Q: What does WC give for Hf2S (P63/mmc)?
A: The density of states within about 0.2 eV of the Fermi energy is 0.455 states/eV per atom.

Task: estimate the optB88-vdW result for A15 Cr3Ir (at 10 GPa).
Answer: density of states within about 0.2 eV of the Fermi energy 1.434 states/eV per atom

Q: What does HSE06 give for Mn2Bi (P4/nmm) (remark: not the ground state)?
A: The density of states within about 0.2 eV of the Fermi energy is 0.247 states/eV per atom, the spin polarization P close to the Fermi level is -2.64 %, the arithmetic mean of the Voigt and Reuss shear moduli is 22.48 GPa, the VRH Young's modulus is 59.05 GPa, the elastic constant C11 is 84.20 GPa and the elastic constant C12 is 34.57 GPa.

Q: What does PBEsol give for θ-Ni2Si?
A: The density of states within about 0.2 eV of the Fermi energy is 0.568 states/eV per atom.

Task: estimate the LDA result for Ag3Au5 (Amm2, orthorhombic).
Answer: density of states within about 0.2 eV of the Fermi energy 0.306 states/eV per atom

Task: estimate the r2SCAN result for NbCrN (P4/nmm, tetragonal) (uniaxially strained by +1% along [110]).
Answer: density of states within about 0.2 eV of the Fermi energy 0.371 states/eV per atom, E(ε) − E(0) 2.114 meV per atom and uniaxial tensile stress (negative in compression) 6.148 GPa

Q: What does HSEsol give for WSi8 (I4/mmm, tetragonal) (keeping the WAl8 lattice)?
A: The density of states within about 0.2 eV of the Fermi energy is 0.311 states/eV per atom.

Q: What does GFN1-xTB (tight binding) give for Ge6SiC (R3m) (+1% uniaxial strain along [0001], other dimensions held)?
A: The density of states within about 0.2 eV of the Fermi energy is 0.128 states/eV per atom, the E(ε) − E(0) is 1.014 meV per atom and the uniaxial tensile stress (negative in compression) is 1.516 GPa.

Task: estimate the SCAN result for WC (Fm-3m, cubic).
Answer: density of states within about 0.2 eV of the Fermi energy 0.499 states/eV per atom

Task: estimate the r2SCAN result for tetragonal YSi2 (+1.5% biaxial strain parallel to (001)).
Answer: density of states within about 0.2 eV of the Fermi energy 0.439 states/eV per atom, E(ε) − E(0) 2.022 meV per atom and average in-plane normal stress (+ tensile, − compressive) 0.707 GPa

Q: What does SCAN+rVV10 give for Pb2GeSiP4 (I-4, tetragonal) (keeping the Hg2GeSiP4 lattice)?
A: The density of states within about 0.2 eV of the Fermi energy is 0.274 states/eV per atom.

Q: What does r2SCAN give for TiV3C3 (R3m, rhombohedral) (-3% biaxial strain parallel to (0001))?
A: The density of states within about 0.2 eV of the Fermi energy is 0.599 states/eV per atom, the E(ε) − E(0) is 26.26 meV per atom and the average in-plane normal stress (+ tensile, − compressive) is -14.30 GPa.

Task: estimate the LAK result for TaWMo2C4 (P3m1, trigonal) (at 3 GPa).
Answer: density of states within about 0.2 eV of the Fermi energy 0.314 states/eV per atom

Task: estimate the LDA result for Zr2CuAs4 (P-4m2, tetragonal) (-0.75% biaxial strain parallel to (001)).
Answer: density of states within about 0.2 eV of the Fermi energy 0.253 states/eV per atom, E(ε) − E(0) 1.210 meV per atom and average in-plane normal stress (+ tensile, − compressive) -1.323 GPa

Q: What does HSE06 give for MoPt3Cu2 (P4/mmm) (+1% biaxial strain in the (001) plane)?
A: The density of states within about 0.2 eV of the Fermi energy is 0.434 states/eV per atom.

Task: estimate the r2SCAN result for ZrCu4Cd (F-43m, cubic) (keeping the ZrCu4Zn lattice).
Answer: density of states within about 0.2 eV of the Fermi energy 0.192 states/eV per atom, arithmetic mean of the Voigt and Reuss shear moduli 82.06 GPa, VRH Young's modulus 213.9 GPa, elastic constant C11 269.0 GPa, elastic constant C12 138.0 GPa and elastic constant C44 95.39 GPa